Calculated properties

Q: What does r2SCAN give for Au5Cu4Ge in P4/mmm?
A: The cell volume (Z = 1) is 152.4 Å³.

Q: What does PET-OMat-S (machine-learned potential) give for CdHgS2 in R3m?
A: The volume of the unit cell (hexagonal axes) is 318.6 Å³, the number of formula units Z is 3 and the volume per atom is 26.55 Å³.

Q: What does r2SCAN+rVV10 give for BaIr2Ge2 in I4/mmm?
A: The volume of the conventional unit cell is 209.1 Å³, the number of formula units Z is 2 and the volume per atom is 20.91 Å³.

Task: estimate the rev-vdW-DF2 result for Pt4Br7F9 in P2.
Answer: unit-cell volume (20 atoms) 364.2 Å³

Q: What does PBE give for alpha-Ti?
A: The cell volume V (2 atoms) is 34.78 Å³.

Q: What does HSE06 give for CuGeSb in P213?
A: The cell volume (12 atoms) is 235.9 Å³.

Task: estimate the vdW-DF3-opt1 result for AlPSnS in P3m1.
Answer: unit cell volume 96.72 Å³ and number of atoms in the cell 4

Q: What does r2SCAN give for LaIr4In6 in I-42m?
A: The unit-cell volume is 482.7 Å³, the number of formula units Z is 2 and the volume per atom is 21.94 Å³.

Q: What does SevenNet-0 (machine-learned potential) give for FeSn2 in Fddd?
A: The conventional cell volume is 895.8 Å³ and the number of atoms in the cell is 48.

Task: estimate the MACE-MPA-0 (machine-learned potential) result for calcite-type ScBO3.
Answer: cell volume (hexagonal axes) 309.4 Å³ and number of formula units Z 6

Task: estimate the r2SCAN+rVV10 result for Cu(OH)Br in P-1.
Answer: unit cell volume (Z = 2) 114.2 Å³ and volume per atom 14.28 Å³

Q: What does r2SCAN give for SiGe3N4O2 in P1?
A: The volume of the unit cell is 132.7 Å³, the number of formula units Z is 1 and the volume per atom is 13.27 Å³.

Q: What does PET-OMAD-S (machine-learned potential) give for Ti3CoPt2Si3 in P3m1?
A: The cell volume is 144.4 Å³ and the number of formula units Z is 1.

Task: estimate the PBE result for MoSiC2 in R3m.
Answer: unit cell volume (hexagonal axes, Z = 3) 140.8 Å³ and volume per atom 11.73 Å³

Q: What does rVV10 give for C2H6Mg in P21/c?
A: The cell volume (18 atoms) is 160.0 Å³.

Task: estimate the r2SCAN result for Al6Ge5 in R-3c.
Answer: volume of the conventional unit cell (hexagonal axes) 1326 Å³, number of atoms in the cell 66 and volume per atom 20.09 Å³

Q: What does PET-OMat-S (machine-learned potential) give for ordered SrMg0.5Zn0.5 in R3m?
A: The unit-cell volume (hexagonal axes, 12 atoms) is 463.4 Å³.

Task: estimate the PBEsol result for HfSn2NbS8 in C2/m.
Answer: unit cell volume (Z = 2) 543.1 Å³ and volume per atom 22.63 Å³

Task: estimate the PBE+D3(BJ) result for BiSbTe4 in Pmn21.
Answer: conventional cell volume (Z = 2) 376.6 Å³

Task: estimate the CHGNet 0.3.0 (machine-learned potential) result for ordered In0.75Al0.25N in Pm.
Answer: unit cell volume (8 atoms) 116.1 Å³

Q: What does PET-MAD-S 1.6 (machine-learned potential) give for ordered Sn0.125Si0.375Ge0.5 in P-4m2?
A: The unit cell volume (8 atoms) is 184.7 Å³.

Task: estimate the r2SCAN result for K2CO3 in Fmm2.
Answer: volume of the unit cell 451.0 Å³ and number of formula units Z 4

Q: What does rev-vdW-DF2 give for WMoSe3Te in P3m1?
A: The cell volume V is 130.1 Å³ and the number of formula units Z is 1.

Q: What does LDA give for HgCd3ZnTe5 in R3m?
A: The volume of the unit cell (hexagonal axes) is 966.6 Å³ and the number of atoms in the cell is 30.